DFT results

Within r2SCAN with HSE06 band edges, Cu vacancy in La3CuO2S3 (space group Pnma) (remark: further charges may be stable) is found to have an unpaired-electron count n_unp at a net charge of 0 of 1 and an unpaired-electron count n_unp at a net charge of -1 of 0.00.
A vacant O site in KScO2 (space group R-3m, rhombohedral) was studied in r2SCAN with HSE06 band edges (remark: further charges may be stable), where its unpaired-electron count n_unp at a net charge of +2 equals 0.00, its unpaired-electron count n_unp at a net charge of +1 equals 1 and its unpaired-electron count n_unp at a net charge of 0 equals 0.00.
A Cr-for-Ga substitution in GaAl2As3 (space group Cc, monoclinic) was studied in r2SCAN with HSE06 band edges, where its unpaired-electron count n_unp at a net charge of +1 equals 2, its unpaired-electron count n_unp at a net charge of 0 equals 3, its unpaired-electron count n_unp at a net charge of -1 equals 4 and its unpaired-electron count n_unp at a net charge of -2 equals 5.
Cd on Te's site in MgCd7Te8 (space group F-43m) (site 16e at 0.62 0.62 0.62) was studied in r2SCAN+rVV10 with HSE06 band edges, where its unpaired-electron count n_unp at a net charge of +2 equals 0.00, its unpaired-electron count n_unp at a net charge of +1 equals 1, its unpaired-electron count n_unp at a net charge of 0 equals 0.00 and its unpaired-electron count n_unp at a net charge of -1 equals 1.
Within r2SCAN with HSE06 band edges, an Al-for-Zr substitution in zircon-type ZrSiO4 is found to have an unpaired-electron count n_unp at a net charge of +1 of 0.00, an unpaired-electron count n_unp at a net charge of 0 of 1 and an unpaired-electron count n_unp at a net charge of -1 of 0.00.
Zr on Ge's site in Ge4Se3S (space group P-1) (site 2i at 0.24 0.62 0.62) was studied in r2SCAN+rVV10 with HSE06 band edges (remark: further charges may be stable), where its unpaired-electron count n_unp at a net charge of +2 equals 0.00 and its unpaired-electron count n_unp at a net charge of +1 equals 1.
Mg on Sc's site in NH4ScAs2O7 (space group P21/c) was studied in r2SCAN with HSE06 band edges (remark: further charges may be stable; The perfect crystal gains by a distortion that a defect or a carrier set off in another calculation, so it is probably unstable at 0 K, and these numbers are for the undistorted form), where its unpaired-electron count n_unp at a net charge of 0 equals 1 and its unpaired-electron count n_unp at a net charge of -1 equals 0.00.
A F-for-O substitution in BaTiO3 (space group C2221, orthorhombic) (Wyckoff site 4b, x = 0, y = 0.52, z = 0.25) was studied in r2SCAN with HSE06 band edges (remark: further charges may be stable), where its unpaired-electron count n_unp at a net charge of +1 equals 0.00 and its unpaired-electron count n_unp at a net charge of 0 equals 1.
Within r2SCAN with HSE06 band edges, interstitial O in Sr2CoTaO6 (space group Fm-3m) (remark: further charges may be stable) is found to have an unpaired-electron count n_unp at a net charge of 0 of 0.00, an unpaired-electron count n_unp at a net charge of -1 of 1 and an unpaired-electron count n_unp at a net charge of -2 of 0.00.
A vacant O site in BaCa2MgSi2O8 (space group P-3, trigonal) (Wyckoff position 6g (0.12, 0.35, 0.68)) was studied in r2SCAN with HSE06 band edges (remark: further charges may be stable), where its unpaired-electron count n_unp at a net charge of +2 equals 0.00, its unpaired-electron count n_unp at a net charge of 0 equals 0.00, its unpaired-electron count n_unp at a net charge of -1 equals 1 and its unpaired-electron count n_unp at a net charge of -2 equals 0.00.
In vacancy in CuPt-ordered InGaP2 (space group R3m) was studied in r2SCAN with HSE06 band edges, where its unpaired-electron count n_unp at a net charge of +1 equals 0.00, its unpaired-electron count n_unp at a net charge of -1 equals 0.00, its unpaired-electron count n_unp at a net charge of -2 equals 1 and its unpaired-electron count n_unp at a net charge of -3 equals 0.00.
Within r2SCAN with HSE06 band edges, an O-for-F substitution in NaAgZnF4 (space group Imma, orthorhombic) (Wyckoff position 8h (0, 0.05, 0.24)) (remark: further charges may be stable) is found to have an unpaired-electron count n_unp at a net charge of 0 of 1 and an unpaired-electron count n_unp at a net charge of -1 of 0.00.
An O self-interstitial in Ba3W2O9 (space group R-3c, rhombohedral) was studied in r2SCAN with HSE06 band edges (remark: further charges may be stable), where its unpaired-electron count n_unp at a net charge of +2 equals 0.00, its unpaired-electron count n_unp at a net charge of +1 equals 1, its unpaired-electron count n_unp at a net charge of 0 equals 0.00 and its unpaired-electron count n_unp at a net charge of -2 equals 0.00.
Within r2SCAN with HSE06 band edges, a C-for-O substitution in tetragonal LaOF is found to have an unpaired-electron count n_unp at a net charge of +4 of 0.00, an unpaired-electron count n_unp at a net charge of +1 of 1, an unpaired-electron count n_unp at a net charge of 0 of 0.00, an unpaired-electron count n_unp at a net charge of -1 of 1 and an unpaired-electron count n_unp at a net charge of -2 of 0.00.
A vacant O site in beta-TaON (space group P21/c, monoclinic) was studied in r2SCAN with HSE06 band edges (remark: further charges may be stable), where its unpaired-electron count n_unp at a net charge of +2 equals 0.00, its unpaired-electron count n_unp at a net charge of +1 equals 1 and its unpaired-electron count n_unp at a net charge of 0 equals 0.00.
Within r2SCAN+rVV10 with HSE06 band edges, a vacant Te site in Ga2Te3 (space group Cc, monoclinic) (4a site at (0.13, 0.42, 0.36)) is found to have an unpaired-electron count n_unp at a net charge of 0 of 0.00, an unpaired-electron count n_unp at a net charge of -1 of 1 and an unpaired-electron count n_unp at a net charge of -2 of 0.00.